First-principles data

DFT (r2SCAN) predicts that Sc$_{2}$ZnIn in P4/mmm, no. 123 has a number of electrons in occupied 5p states per In atom of 2.6 and a centre of gravity of the occupied In 5p states with respect to the Fermi energy of -2.56 eV.